Task: estimate the mTASK result for Au substituting for Mg in Rb3MgH5 (I4/mcm) (1 in 4).
Answer: total spin moment per cell 1.028 μB and maximum local spin moment 0.244 μB

Task: estimate the r²SCAN+rVV10 result for caesium tetrachloropalladate(II) (P4/mmm, no. 123).
Answer: energy above the convex hull 8 meV/atom, cohesive energy E_c 3.30 eV/atom and D_calc 3.39 g/cm³
In experiments on Cs2PdCl4 (P4/mmm), the density is 3.39 g/cm³ (tetragonal).